rev-vdW-DF2 run on 1T-VSeS in P3m1 finished: volume of the conventional unit cell = 54.30 Å³, number of atoms in the cell = 3, volume per atom = 18.10 Å³
DFT-r2SCAN run on SnPb₂MgTe₄ in C2/m finished: volume of the conventional unit cell (16 atoms) = 514.2 Å³, volume per atom = 32.14 Å³
r²SCAN+rVV10 run on In(OH)F2 in Pnma finished: volume of the conventional unit cell = 227.4 Å³, number of atoms in the cell = 20, volume per atom = 11.37 Å³
EAM (force field) run on C15 Co₂Zr in Fd3̄m finished: volume of the conventional unit cell (Z = 8) = 333.0 Å³, volume per atom = 13.88 Å³
DFT-r2SCAN run on Re₂CrNiPbBa₃O₁₂ in R3m finished: volume of the conventional unit cell (hexagonal axes) = 764.4 Å³, number of formula units Z = 3
r²SCAN+D3 run on AlNaSi₅ in Cmc2₁ finished: volume of the conventional unit cell = 556.6 Å³, number of atoms in the cell = 28
DFT-r2SCAN run on In₂AgS₄ in Fd3̄m finished: volume of the conventional unit cell = 1266 Å³, number of atoms in the cell = 56
DFT-r2SCAN run on TaSbO in P2₁/c finished: volume of the conventional unit cell = 213.2 Å³, number of atoms in the cell = 12
vdW-DF3-opt1 run on CdPbTe₂ in P3m1 finished: volume of the conventional unit cell (8 atoms) = 265.8 Å³, volume per atom = 33.22 Å³
r²SCAN+D3(BJ) run on Hg₆As₃PCl₄ in P1 finished: volume of the conventional unit cell = 394.4 Å³, number of atoms in the cell = 14
r²SCAN+rVV10 run on Bi₂ZnTi₄ in I4/mcm finished: volume of the conventional unit cell = 557.5 Å³, number of atoms in the cell = 28
r²SCAN+U run on PuLiCs₂Br₆ in P3̄m1 finished: volume of the conventional unit cell (Z = 1) = 362.9 Å³